amorphous Ge34Te66; r²SCAN+rVV10 (remark: a learned potential made the glass; this method failed its lab check; its conductivities tend to be low); Allen-Feldman thermal conductivity at 600 K 0.140 W/(m K)
a-Si0.91Al0.09O0.387N1.046; r²SCAN+rVV10 (remark: a learned potential made the glass; this method failed its lab check; its conductivities tend to be low); Allen-Feldman thermal conductivity at 100 K 0.493 W/(m K); Allen-Feldman thermal conductivity at 150 K 0.799 W/(m K); Allen-Feldman thermal conductivity at 200 K 1.04 W/(m K); Allen-Feldman thermal conductivity at 250 K 1.22 W/(m K); Allen-Feldman thermal conductivity at 400 K 1.53 W/(m K); Allen-Feldman thermal conductivity at 500 K 1.65 W/(m K)
a-Si95N5 (density 2.297 g/cm³); r²SCAN+rVV10 (remark: a learned potential made the glass; this method failed its lab check; its conductivities tend to be low); Allen-Feldman thermal conductivity at 100 K 0.471 W/(m K); Allen-Feldman thermal conductivity at 150 K 0.620 W/(m K); Allen-Feldman thermal conductivity at 200 K 0.704 W/(m K); Allen-Feldman thermal conductivity at 250 K 0.753 W/(m K); Allen-Feldman thermal conductivity at 400 K 0.817 W/(m K); Allen-Feldman thermal conductivity at 500 K 0.834 W/(m K)
amorphous C46H32Si12B10 at 2.359 g/cm³; r²SCAN+rVV10 (remark: a learned potential made the glass; this method failed its lab check; its conductivities tend to be low); Allen-Feldman thermal conductivity at 600 K 1.34 W/(m K)
amorphous 71.8SiO2·18.6Li2O·9.6Y2O3; r²SCAN+rVV10 (remark: a learned potential made the glass; this method failed its lab check; its conductivities tend to be low); Allen-Feldman thermal conductivity at 100 K 0.431 W/(m K); Allen-Feldman thermal conductivity at 150 K 0.602 W/(m K); Allen-Feldman thermal conductivity at 200 K 0.721 W/(m K); Allen-Feldman thermal conductivity at 250 K 0.807 W/(m K); Allen-Feldman thermal conductivity at 400 K 0.954 W/(m K); Allen-Feldman thermal conductivity at 500 K 1.01 W/(m K)
amorphous 25.8B2O3·50.3SiO2·23.9TiO2; r²SCAN+rVV10 (remark: a learned potential made the glass; this method failed its lab check; its conductivities tend to be low); Allen-Feldman thermal conductivity at 100 K 0.379 W/(m K); Allen-Feldman thermal conductivity at 150 K 0.501 W/(m K); Allen-Feldman thermal conductivity at 200 K 0.586 W/(m K); Allen-Feldman thermal conductivity at 250 K 0.650 W/(m K); Allen-Feldman thermal conductivity at 400 K 0.773 W/(m K); Allen-Feldman thermal conductivity at 500 K 0.822 W/(m K)
a-Ge35As33Te32; r²SCAN+rVV10 (remark: a learned potential made the glass; this method failed its lab check; its conductivities tend to be low); Allen-Feldman thermal conductivity at 100 K 0.151 W/(m K); Allen-Feldman thermal conductivity at 150 K 0.160 W/(m K); Allen-Feldman thermal conductivity at 200 K 0.164 W/(m K); Allen-Feldman thermal conductivity at 250 K 0.166 W/(m K); Allen-Feldman thermal conductivity at 400 K 0.168 W/(m K); Allen-Feldman thermal conductivity at 500 K 0.168 W/(m K)
amorphous 39.7Ta2O5·29BaO·13Ga2O3·18.3GeO2; r²SCAN+rVV10 (remark: a learned potential made the glass; this method failed its lab check; its conductivities tend to be low); Allen-Feldman thermal conductivity at 600 K 0.661 W/(m K)
amorphous 31.1Ta2O5·24.6Nb2O5·36.1ZrO2·8.2Y2O3; r²SCAN+rVV10 (remark: a learned potential made the glass; this method failed its lab check; its conductivities tend to be low); Allen-Feldman thermal conductivity at 100 K 0.390 W/(m K); Allen-Feldman thermal conductivity at 150 K 0.529 W/(m K); Allen-Feldman thermal conductivity at 200 K 0.629 W/(m K); Allen-Feldman thermal conductivity at 250 K 0.701 W/(m K); Allen-Feldman thermal conductivity at 400 K 0.822 W/(m K); Allen-Feldman thermal conductivity at 500 K 0.861 W/(m K)
amorphous Hf80Si20 oxynitride with 48% N; r²SCAN+rVV10 (remark: a learned potential made the glass; this method failed its lab check; its conductivities tend to be low); Allen-Feldman thermal conductivity at 100 K 0.360 W/(m K); Allen-Feldman thermal conductivity at 150 K 0.492 W/(m K); Allen-Feldman thermal conductivity at 200 K 0.598 W/(m K); Allen-Feldman thermal conductivity at 250 K 0.679 W/(m K); Allen-Feldman thermal conductivity at 400 K 0.818 W/(m K); Allen-Feldman thermal conductivity at 500 K 0.863 W/(m K)
amorphous Si61B28Al11 oxide; r²SCAN+rVV10 (remark: a learned potential made the glass; the cells have voids; this method failed its lab check; its conductivities tend to be low); Allen-Feldman thermal conductivity at 100 K 0.406 W/(m K); Allen-Feldman thermal conductivity at 150 K 0.562 W/(m K); Allen-Feldman thermal conductivity at 200 K 0.674 W/(m K); Allen-Feldman thermal conductivity at 250 K 0.757 W/(m K); Allen-Feldman thermal conductivity at 400 K 0.910 W/(m K); Allen-Feldman thermal conductivity at 500 K 0.968 W/(m K)